Calculated properties

At the GGA-PBEsol level, EuBi2O4I (P4/mmm) (remark: without LO-TO splitting) shows a highest zone-center phonon of 491 cm⁻¹.
According to r2SCAN+rVV10 with HSE06 band edges, a stannite Cu2CdGeTe4(103)/cubic silicon(100) heterostructure, coincidence cell 2 has a valence offset (film less substrate) of 0.438 eV and a conduction offset (film less substrate) of -0.153 eV.
At the r2SCAN+rVV10 level, PdTeO3 (P21/m) shows a lattice constant a of 3.884 Å, a lattice constant b of 6.247 Å and a lattice constant c of 6.396 Å.
According to HSE06+D3, H4GeNCl3 (R3) (at 0.5 GPa) has a lattice constant a of 7.076 Å, a lattice constant c of 10.87 Å, a density of 2.082 g/cm³, a mean distance to the nearest neighbour of 1.588 Å, a shortest distance from Ge to its first shell of neighbours of 2.357 Å and a longest distance from Ge to its first shell of neighbours of 2.357 Å.
At the r²SCAN level, hexagonal In3AgCu2Mg3 (#189) shows a quadrupole coupling size (In) of 109 MHz and a highest NQR line (In) of 18.0 MHz.
According to r²SCAN, tetragonal WTaN (#129) has a calculated band gap of 0.00 eV.
According to r2SCAN+rVV10, the tetragonal pentatantalum trisilicide (101)/monoclinic tantalum pentoxide (100) interface (remark: this method failed a lab check: work of separation) has a work of separation of 2.28 J/m².
At the r2SCAN+rVV10 level, tetragonal Ba4AsTe2Br (#139) shows a density of 4.88 g/cm³, an energy above competing phases of 24 meV/atom and a cohesive energy of 4.29 eV/atom.